Calculations on Ag2GaAlSe4 [I-42m, #121] with r2SCAN meta-GGA yield a volume of the conventional unit cell (16 atoms) of 395.3 Å³. With CHGNet 0.3.0 (machine-learned potential), we obtain for CuO [P42/mmc, #131] a volume of the conventional unit cell (Z = 2) of 44.46 Å³. With DFT-LDA, we obtain for Ta7Cr [Cmmm, #65] a unit-cell volume of 264.4 Å³, a number of atoms in the cell of 16 and a volume per atom of 16.52 Å³. With r²SCAN+rVV10, we obtain for C32H16GeI2N8 [P-1, #2] a unit-cell volume (59 atoms) of 672.0 Å³. Calculations on NaTlSb2S4 [C2/m, #12] with PBE+D3 yield a unit cell volume of 397.8 Å³, a number of formula units Z of 2 and a volume per atom of 24.86 Å³. With r2SCAN meta-GGA, we obtain for Y12Ni6Bi [Im-3, #204] a conventional cell volume of 934.0 Å³ and a number of formula units Z of 2. With r2SCAN meta-GGA, we obtain for AgCuS [Pnma, #62] a volume of the unit cell of 195.8 Å³, a number of formula units Z of 4 and a volume per atom of 16.32 Å³. Calculations on Pd4PtTe [C2/m, #12] with DFT (PBEsol) yield a unit cell volume (12 atoms) of 187.7 Å³.